Computed values

crystal	space group	theory	result
TiCr$_{5}$	#12	PBEsol	unit cell volume 141.4 Å³; number of formula units Z 2
Mo$_{2}$CrTiN$_{4}$	#164	MACE-MPA-0 (machine-learned potential)	volume of the conventional unit cell 77.05 Å³; number of formula units Z 1
Mg$_{2}$Ga	#189	r2SCAN	volume of the unit cell 176.6 Å³; number of atoms in the cell 9; volume per atom 19.63 Å³
Ti$_{5}$W	#65	EAM (force field)	cell volume (12 atoms) 208.8 Å³
SrCaAg$_{2}$O$_{4}$	#12	SevenNet-0+D3(BJ) (machine-learned potential)	unit-cell volume 460.6 Å³; number of formula units Z 4
Ba$_{2}$TiSnO$_{6}$	#225	PBEsol	unit cell volume 530.3 Å³; number of atoms in the cell 40; volume per atom 13.26 Å³
Li$_{2}$SrPbSb$_{2}$	#164	HSE06	volume of the conventional unit cell (6 atoms) 159.3 Å³; volume per atom 26.56 Å³
ScBN2	R3m	SevenNet-l3i5 (machine-learned potential)	unit cell volume (hexagonal axes) 121.4 Å³; number of atoms in the cell 12; volume per atom 10.11 Å³
AlGa$_{3}$	#221	PBEsol	cell volume 69.71 Å³; number of formula units Z 1
CeCuOS	#129	PBEsol	volume of the unit cell 122.7 Å³; number of atoms in the cell 8; volume per atom 15.33 Å³
RbAlBiH	P3m1	PBEsol	cell volume V 109.7 Å³; number of atoms in the cell 4
HgZnTe2	P-4m2	PBE	cell volume (4 atoms) 132.4 Å³
ordered Mg$_{0.5}$Zn$_{0.5}$O	#6	BLYP	unit cell volume 150.9 Å³; number of atoms in the cell 12
Nb$_{3}$WC$_{2}$N$_{2}$	#156	PET-OMat-S (machine-learned potential)	unit-cell volume 87.38 Å³; number of formula units Z 1
CdBeS2	Pna21	HSE06	cell volume 304.8 Å³; number of atoms in the cell 16
BaGdAgTe$_{3}$	#63	r²SCAN+rVV10	unit cell volume (24 atoms) 776.6 Å³